## cubic Rh1 Sb3 (Im$\bar{3}$)
r2SCAN results
lattice constant a: 9.314 Å
expt.: a = 9.232 Å (skutterudite, 298 K)

## Ti6MoAl3 (P21/m)
r2SCAN results
volume: 16.4 Å³/atom

## rhombohedral Al1 Cr8 Ti3 (R3m)
r2SCAN results
mean Bader charge (Ti): 1.27 e
mean Bader charge (Cr): -0.58 e
mean Bader charge (Al): 0.85 e

## orthorhombic Ca2 Ge1 O4 (Fddd)
r2SCAN results
electron Frohlich coupling: 2.02
electron polaron binding: 133 meV
electron polaron mass: 0.64 m_e
hole Frohlich coupling: 4.16
hole polaron binding: 283 meV
hole polaron mass: 5.0 m_e